Simulation summary

Formula	Symmetry	Theory	Remark	Total spin moment per formula unit [μB]
monoclinic KSbO2	C2/c, no. 15	r2SCAN+rVV10	-	0.00
orthorhombic calcium magnesium dioxide	Pnma, no. 62	DFT-r2SCAN	-	0.00
orthorhombic Y2W3O12	Pbcn	r2SCAN+U	-	0.00
Li2Lu2Cu2P3	P-3m1	DFT-r2SCAN	-	0.00
hexagonal NbBeSi	P63/mmc, no. 194	DFT-r2SCAN	-	0.00
monoclinic PrSmO3	P2/m, no. 10	DFT-PBEsol	another spin order may be lower	7.0
Ba8Ti4O15(O2)	P1	DFT-r2SCAN	-	0.00
CaAgBr3	R-3m	optB86b-vdW	-	0.00
rhombohedral Cs20K6Si6O25	R3, no. 146	DFT-r2SCAN	-	0.00
rhombohedral NiPd	R-3m, no. 166	DFT-PBE	-	1.02
Cd4TeSe2S	I-42m	DFT-HSE06	-	0.00
orthorhombic BaSc8Sn2Te8	Cmcm, no. 63	DFT-r2SCAN	-	0.00
Tl5Cu4S4	I4/m	DFT-r2SCAN	-	0.00
orthorhombic Cu3Cr4Te8	Imm2, no. 44	DFT-r2SCAN	-	11.42
tetragonal Ti4Bi2H	I4/mmm, no. 139	r2SCAN+rVV10	-	0.00
monoclinic Al3O4	C2, no. 5	DFT-r2SCAN	-	0.00
tetragonal Ta3W5ReRu	P4mm, no. 99	DFT-PBE	-	0.00
tetragonal Sc3MgCo2	P4/mmm, no. 123	DFT-r2SCAN	-	1.08
tetragonal Mn2Ni4Au2N	I4/mmm, no. 139	DFT-HSE06	not the ground state	11.29
cubic Pd3ThS4	Pm-3n, no. 223	DFT-r2SCAN	-	0.00
tetragonal RbK3Mn2F12	P-4m2, no. 115	r2SCAN+U	-	0.00
Fe5Ga	Cmmm	DFT-r2SCAN	-	13.06
B27 hafnium monoboride	-	r2SCAN+rVV10	-	0.00
monoclinic Ca3CoGe2O8	C2/c, no. 15	PBE+U	-	0.00